Computed values

- Ca2NiCuSn4 (Amm2): r2SCAN elastic constant C11 115 GPa, elastic constant C12 31.9 GPa, elastic constant C13 57.7 GPa, elastic constant C22 83.7 GPa, elastic constant C23 43.2 GPa, elastic constant C33 117 GPa
- C24H24MnN6O8S2 (P-1, #2): r2SCAN+rVV10 elastic constant C44 10.3 GPa, elastic constant C55 20.4 GPa, elastic constant C66 9.6 GPa, elastic constant C14 -2.5 GPa, elastic constant C15 6.6 GPa, elastic constant C16 -2.6 GPa
- BaAgF4 (I4/mcm): r2SCAN elastic constant C11 68.1 GPa, elastic constant C12 44.5 GPa, elastic constant C13 47.8 GPa, elastic constant C33 93.2 GPa, elastic constant C44 18.4 GPa, elastic constant C66 22.7 GPa
- C16H20Cu2MgN2O22 (P-1, #2): r2SCAN+rVV10 elastic constant C24 -9.4 GPa, elastic constant C25 -3.5 GPa, elastic constant C26 7.6 GPa, elastic constant C34 -16.5 GPa, elastic constant C35 5.9 GPa, elastic constant C36 -1.8 GPa
- NiEuGe (P21/c, #14): r2SCAN elastic constant C11 101 GPa, elastic constant C12 32.3 GPa, elastic constant C13 42.9 GPa, elastic constant C22 93.6 GPa, elastic constant C23 56.4 GPa, elastic constant C33 106 GPa
- ZrTa2Al4 (I4/mmm): r2SCAN elastic constant C11 253 GPa, elastic constant C12 104 GPa, elastic constant C13 76.5 GPa, elastic constant C33 286 GPa, elastic constant C44 96.8 GPa, elastic constant C66 139 GPa
- Rb2SiP4O13 (P-1, #2): r2SCAN elastic constant C44 11.2 GPa, elastic constant C55 23.0 GPa, elastic constant C66 38.9 GPa, elastic constant C14 6.0 GPa, elastic constant C15 -11.2 GPa, elastic constant C16 -14.9 GPa
- C8H14N4OS (P-1, #2): r2SCAN+rVV10 elastic constant C24 0.5 GPa, elastic constant C25 -0.8 GPa, elastic constant C26 -0.4 GPa, elastic constant C34 1.6 GPa, elastic constant C35 3.0 GPa, elastic constant C36 0.0 GPa